| crystal | method | remark | result | experiment |
|---|---|---|---|---|
| PbSe(111) (Fm-3m) deposited on Bi2Te3(0001) (R-3m) | r²SCAN+rVV10 with HSE06 band edges | - | Ev(PbSe) - Ev(Bi2Te3) 1.06 eV; Ec(PbSe) - Ec(Bi2Te3) 1.11 eV | - |
| Si3N4(10-10) (P31c) deposited on Ca3WO6(010) (P2_1/c) | r²SCAN+rVV10 with HSE06 band edges | - | Ev(Si3N4) - Ev(Ca3WO6) 2.27 eV; Ec(Si3N4) - Ec(Ca3WO6) 3.80 eV | - |
| HfPdSn(100) (F-43m) deposited on PbClF(001) (P4/nmm) | r²SCAN+rVV10 with HSE06 band edges | - | Ev(HfPdSn) - Ev(PbClF) 3.05 eV | - |
| CuI(100) (F-43m) deposited on GaSb(100) (F-43m), fit 2 | r²SCAN+rVV10 with HSE06 band edges | not checked against measurements | Ev(CuI) - Ev(GaSb) -0.35 eV; Ec(CuI) - Ec(GaSb) 1.59 eV | - |
| MoS2(0001) (R3m) deposited on MoTe2(0001) (P6_3/mmc) | r²SCAN+rVV10 with HSE06 band edges | - | Ev(MoS2) - Ev(MoTe2) -0.31 eV; Ec(MoS2) - Ec(MoTe2) -0.11 eV | the interface of MoTe2 with MoS2: valence band offset = 0.9 eV (in size, atomically thin van der Waals heterostructure, XPS and UV-Vis absorption), conduction band offset = 0.46 eV (in size, atomically thin van der Waals heterostructure, XPS and UV-Vis absorption) |
| F-43m LiZnN(110) on Fm-3m ZrO2(110) | r²SCAN+rVV10 with HSE06 band edges | - | Ev(LiZnN) - Ev(ZrO2) 1.90 eV; Ec(LiZnN) - Ec(ZrO2) -1.19 eV | - |
| Fd-3m Si(111) on P-6m2 GaSe(0001) | r²SCAN+rVV10 with HSE06 band edges | - | Ev(Si) - Ev(GaSe) 0.39 eV; Ec(Si) - Ec(GaSe) -0.27 eV | the interface of Si with GaSe: valence band offset = 0.74 eV (in size, amorphous Si on cleaved GaSe, photoemission), conduction band offset = 0.2 eV (in size, amorphous Si on cleaved GaSe, photoemission) |
| La2O2Te(101) (I4/mmm) deposited on Ag2GeS3(100) (Cmc2_1) | r²SCAN+rVV10 with HSE06 band edges | - | Ev(La2O2Te) - Ev(Ag2GeS3) 0.46 eV; Ec(La2O2Te) - Ec(Ag2GeS3) 1.46 eV | - |
| KCuO2(010) (Cmcm) deposited on WSe2(0001) (P6_3/mmc) | r²SCAN+rVV10 with HSE06 band edges | - | Ev(KCuO2) - Ev(WSe2) -0.0853 eV; Ec(KCuO2) - Ec(WSe2) 1.44 eV | - |
| F-43m BAs(110) on Pmc21 ScAlN2(110) [wurtzite (10-10)] | r²SCAN+rVV10 with HSE06 band edges | - | Ev(BAs) - Ev(ScAlN2) 2.56 eV; Ec(BAs) - Ec(ScAlN2) 0.105 eV | - |
| Bi2GeO5(100) (Cmc2_1) deposited on Ta3N5(110) (Cmcm) | r²SCAN+rVV10 with HSE06 band edges | - | Ev(Bi2GeO5) - Ev(Ta3N5) -1.61 eV | - |
| CdS(10-10) (P6_3mc) deposited on RbLaSe2(10-11) (R-3m) | r²SCAN+rVV10 with HSE06 band edges | - | Ev(CdS) - Ev(RbLaSe2) -0.37 eV; Ec(CdS) - Ec(RbLaSe2) -1.05 eV | - |
| Pca21 ZrO2(210) on Pmc21 AlGaN2(100) [wurtzite (11-20)] | r²SCAN+rVV10 with HSE06 band edges | - | Ev(ZrO2) - Ev(AlGaN2) -1.28 eV; Ec(ZrO2) - Ec(AlGaN2) -0.166 eV | - |
| InGaSb2(100) (P-4m2) [zincblende (110)] deposited on AgInTe2(110) (I-42d) | r²SCAN+rVV10 with dielectric-dependent hybrid r²SCAN band edges | not checked against measurements | Ev(InGaSb2) - Ev(AgInTe2) 0.56 eV; Ec(InGaSb2) - Ec(AgInTe2) -0.31 eV | - |
| MgO(100) (Fm-3m) deposited on ZnSe(110) (F-43m) | r²SCAN+rVV10 with HSE06 band edges | - | Ev(MgO) - Ev(ZnSe) -0.10 eV; Ec(MgO) - Ec(ZnSe) 4.25 eV | - |
| SrS(100) (Fm-3m) deposited on BaHBr(001) (P4/nmm) | r²SCAN+rVV10 with HSE06 band edges | - | Ev(SrS) - Ev(BaHBr) 0.83 eV; Ec(SrS) - Ec(BaHBr) 0.17 eV | - |